DFT results

L12 Cu3Al in Pm-3m was studied in rMS-RPBEl, where its unit cell volume (Z = 1) equals 48.94 Å³. Within MACE-MPA-0 (machine-learned potential), Mn3Fe3Ga2C2 in P-4m2 is found to have a unit cell volume of 111.9 Å³ and a number of atoms in the cell of 10. Within DFT-PBEsol, chalcopyrite CuGaSe2 is found to have a unit cell volume of 344.4 Å³ and a number of atoms in the cell of 16. Within DFT-r2SCAN, NiAs-type BaO is found to have a unit cell volume (Z = 2) of 82.17 Å³. TaTiRu2 in P4/mmm was studied in DFT-PBEsol, where its unit cell volume equals 59.48 Å³ and its number of atoms in the cell equals 4. Cd4HgSeTe4 in Cm was studied in DFT (LDA), where its unit cell volume equals 646.6 Å³, its number of atoms in the cell equals 20 and its volume per atom equals 32.33 Å³. Within DFT-r2SCAN, NaPb2GaO6 in R3 is found to have a unit cell volume (hexagonal axes) of 377.4 Å³ and a number of formula units Z of 3. Nb2Al3Pt3 in Pmmn was studied in DFT-r2SCAN, where its unit cell volume equals 251.0 Å³ and its number of atoms in the cell equals 16. chalcopyrite ZnGeSb2 in I-42d was studied in DFT-r2SCAN, where its unit cell volume equals 455.2 Å³ and its number of atoms in the cell equals 16. Within B3LYP+SOC, ZnGa2SiP4 in I-42m is found to have a unit cell volume (16 atoms) of 327.2 Å³. Within PET-OMat-S (machine-learned potential), NiAg in R-3m is found to have a unit cell volume (hexagonal axes, 12 atoms) of 172.0 Å³ and a volume per atom of 14.33 Å³. Within r²SCAN+rVV10, CoCl2 in Fm-3m is found to have a unit cell volume (12 atoms) of 224.8 Å³. Within PBE+U, Ge3SnTi2O9 in P4/mmm is found to have a unit cell volume of 187.3 Å³ and a number of atoms in the cell of 15. Ti3NbSe3Te5 in P3m1 was studied in r²SCAN+rVV10, where its unit cell volume equals 312.0 Å³ and its number of formula units Z equals 1. Within DFT-HSE06, HfSn3S7Se in R3m is found to have a unit cell volume (hexagonal axes, Z = 3) of 861.9 Å³. Zr3TiN4 in I4/mmm was studied in PET-OMAD-S (machine-learned potential), where its unit cell volume equals 359.8 Å³ and its number of formula units Z equals 4. Within DFT-r2SCAN, Cu2TiSn in P63/mmc is found to have a unit cell volume (8 atoms) of 124.6 Å³. Within PET-OMat-S (machine-learned potential), Ge in C2/m is found to have a unit cell volume (16 atoms) of 399.9 Å³. KPdAsS4 in I4/mcm was studied in r²SCAN+rVV10, where its unit cell volume (28 atoms) equals 749.8 Å³ and its volume per atom equals 26.78 Å³. KH in Fm-3m was studied in DFT-r2SCAN, where its unit cell volume equals 177.6 Å³ and its number of atoms in the cell equals 8. Within PET-OMat-S (machine-learned potential), MgCd2Hg2S5 in R3m is found to have a unit cell volume (hexagonal axes, 30 atoms) of 775.1 Å³. Within DFT-r2SCAN, SnSe in P2_13 is found to have a unit cell volume (Z = 4) of 235.5 Å³ and a volume per atom of 29.44 Å³. L21 TiAlRu2 was studied in DFT-PBE, where its unit cell volume equals 225.5 Å³ and its number of formula units Z equals 4. Within HSE06+D3, HgGa2S4 in I-4 is found to have a unit cell volume of 305.1 Å³ and a number of formula units Z of 2. Hf2TeSe3 in Cm was studied in rVV10, where its unit cell volume equals 328.7 Å³ and its number of formula units Z equals 2. C4N4S3 in Pbcn was studied in r²SCAN+rVV10, where its unit cell volume equals 678.5 Å³ and its number of formula units Z equals 4. TlAgSe2 in P-31m was studied in r²SCAN-L, where its unit cell volume (24 atoms) equals 694.1 Å³ and its volume per atom equals 28.92 Å³. PdTl2F6 in P-3m1 was studied in DFT (LDA), where its unit cell volume equals 128.6 Å³, its number of formula units Z equals 1 and its volume per atom equals 14.29 Å³. Within DFT-r2SCAN, LaCoSb2 in P4/nmm is found to have a unit cell volume of 198.3 Å³ and a number of atoms in the cell of 8. Hf2Ni in I4/mcm was studied in DFT-PBE, where its unit cell volume equals 215.3 Å³ and its number of formula units Z equals 4. NaCl-type CeO was studied in DFT-r2SCAN, where its unit cell volume (8 atoms) equals 122.6 Å³ and its volume per atom equals 15.33 Å³. WPt4 in I4/m was studied in DFT-HSE06, where its unit cell volume equals 150.7 Å³ and its number of atoms in the cell equals 10.